{"compound": "ordered Ba0.5Ca0.5Br2", "space_group": "P2/c, #13", "method": "PBEsol, with HSE06's band energies", "momentum relaxation time of holes [fs]": 2, "hole mobility from full matrix elements, along the best axis [cm²/(V s)]": 2, "size of the Seebeck coefficient with 10¹⁸ holes per cm³, by that model [μV/K]": 610, "holes' density-of-states mass on HSE06's bands [mₑ]": 3.54, "weighted electron mobility, the mobility times the density-of-states mass to the power 3/2 [cm²/(V s)]": 8, "weighted hole mobility, the mobility times the density-of-states mass to the power 3/2 [cm²/(V s)]": 8}